Computed values

BaCoSi (P4/nmm, tetragonal); PBEsol+DMFT; electronic specific-heat coefficient γ: 6.123 mJ/(mol K²)
La₂Ni₁₅Rh₂ (R-3m, rhombohedral); DFT (r2SCAN); hull distance: 46 meV atom⁻¹; cohesive energy of the solid: 4.80 eV/atom; total DOS at the Fermi energy: 0.96 per eV per atom; Sommerfeld parameter γ from the bare DOS at EF: 42.9 mJ/(mol K²); theoretical density: 9.08 g/cc
SrNbS₃ (Pm-3m, cubic); PBEsol+DMFT; electronic specific-heat coefficient γ: 3.965 mJ/(mol K²)
TaReP₂ (P-6m2, hexagonal); r²SCAN, harmonic; r2SCAN upper-to-lower edge frequency ratio of the lowest phonon band gap (1 if no gap): 1.56; zero-point energy (r2SCAN): 46.3 meV atom⁻¹; phonon entropy at 298 K calculated with r2SCAN: 104.4 J/(mol K)
CeHf₇O₁₆ (P-1, triclinic); DFT (r2SCAN); constant-volume heat capacity at 50 K: 70 J/(mol K); constant-volume heat capacity at 100 K: 187 J/(mol K); constant-volume heat capacity at 200 K: 362 J/(mol K); constant-volume heat capacity at 298 K: 458 J/(mol K); constant-volume heat capacity at 600 K: 554 J/(mol K); constant-volume heat capacity at 1000 K: 583 J/(mol K)
MnAl5 (P-62m), +0.5% biaxial strain in the (0001) plane; PBEsol+DMFT; electronic specific-heat coefficient γ: 6.654 mJ/(mol K²)
YPdAl (P2₁/m, monoclinic); DFT (r2SCAN); hull distance: 21 meV atom⁻¹; cohesive energy of the solid: 4.83 eV/atom; total DOS at the Fermi energy: 0.51 per eV per atom; Sommerfeld parameter γ from the bare DOS at EF: 3.57 mJ/(mol K²); theoretical density: 6.19 g/cc
KNbWO6 (F-43m), temperature: 600; PET-MAD, anharmonic (SCPH), on a structure that the potential relaxed and DFT didn't; SCPH phonon free energy at 600 K using a machine learning interatomic potential: -57.5 meV atom⁻¹; vibrational entropy at 600 K from SCPH with a machine-learning potential: 308.7 J/(mol K); degree of anharmonicity σ at 600 K from SCPH with a machine-learning interatomic potential, neglecting zero-point vibrations: 0.63
CoIr4 (I4/m); DFT (r2SCAN); hull distance: 6 meV atom⁻¹; cohesive energy of the solid: 6.64 eV/atom; total DOS at the Fermi energy: 0.77 per eV per atom; Sommerfeld parameter γ from the bare DOS at EF: 9.10 mJ/(mol K²); theoretical density: 20.15 g/cc; DFT+SOC formation energy: 0.000 eV/atom
Ni2Co3RuSi4 (P2/m); PBEsol+DMFT; electronic specific-heat coefficient γ: 16.50 mJ/(mol K²)
Sc₆PdZn₅ (Cmmm, orthorhombic); DFT (r2SCAN); hull distance: 0.0 meV atom⁻¹; cohesive energy of the solid: 3.46 eV/atom; total DOS at the Fermi energy: 0.67 per eV per atom; Sommerfeld parameter γ from the bare DOS at EF: 19.1 mJ/(mol K²); theoretical density: 5.30 g/cc
Ba₂GeN₂ (Cmce, orthorhombic); DFT (r2SCAN); constant-volume heat capacity at 50 K: 43.0 J/(mol K); constant-volume heat capacity at 100 K: 74.5 J/(mol K); constant-volume heat capacity at 200 K: 100.0 J/(mol K); constant-volume heat capacity at 298 K: 110.5 J/(mol K); constant-volume heat capacity at 600 K: 120.5 J/(mol K); constant-volume heat capacity at 1000 K: 123.0 J/(mol K)